DFT results

HSE06 hybrid DFT gives Ca4AgAsSe2 in I4/mmm a theoretical band gap Eg of 2.15 eV.
Experimentally, Mg0.5Zn0.5O (alloy) has a band gap of 4.5 eV (film). HSE06 hybrid DFT gives Mg1 O2 Zn1 in P3m1 a theoretical band gap Eg of 3.53 eV.